compound & symmetry & case & method & remark & result \\
\hline
alpha-Si₃N₄ & P31c & Rh_Si, site 6c at 0.08 0.51 0 & r2SCAN with HSE06 band edges & - & PL FWHM (300 K, electron capture, initial charge 0) 0.63 eV \\
C & Fd-3m & Pd on C's site & hybrid DFT (HSE06) & - & PL FWHM (300 K, electron capture, initial charge +1) 0.38 eV \\
chalcopyrite Ga₀.₅Al₀.₅N & - & Mn_Ga & r2SCAN with HSE06 band edges & - & emission FWHM at 300 K for hole capture in charge state -1 0.52 eV \\
SmNa₃Br₆ & R-3 & Sm_Na, site 6c at 0 0 0.31 & r2SCAN+rVV10 with HSE06 band edges & - & emission FWHM at 300 K for hole capture in charge state +1 0.53 eV \\
BN & F-43m & O_N & hybrid DFT (HSE06) & further charges may be stable & emission FWHM at 300 K for hole capture in charge state 0 0.72 eV \\
wurtzite GaN & P63mc & Mo on Ga's site & r2SCAN with HSE06 band edges & further charges may be stable & PL FWHM (300 K, electron capture, initial charge +2) 0.50 eV \\
GeSi3O8 & P3221 & interstitial O & r2SCAN with HSE06 band edges & - & emission FWHM at 300 K for hole capture in charge state -1 0.90 eV \\
beta-V₂Mg₂O₇ & - & Si_V, site 2i at 0.36 0.29 0.86 & r2SCAN with HSE06 band edges & - & PL FWHM (300 K, electron capture, initial charge 0) 0.67 eV \\
Ca3BN3 & P4/mmm & N vacancy, site 1c at 0.5 0.5 0 & r2SCAN with HSE06 band edges & further charges may be stable & emission FWHM at 300 K for hole capture in charge state +1 0.40 eV \\
NbS₄ & C2/c & F_S, site 8f at 0.23 0.31 0.76 & r2SCAN+rVV10 with HSE06 band edges & further charges may be stable & PL FWHM (300 K, electron capture, initial charge 0) 0.23 eV \\
α-MoO₃ & - & Sb_Mo & hybrid DFT (HSE06) & - & emission FWHM at 300 K for hole capture in charge state -1 0.71 eV \\
2H-WSe₂ & - & B_Se & r2SCAN+rVV10 with HSE06 band edges & - & PL FWHM (300 K, electron capture, initial charge 0) 0.19 eV \\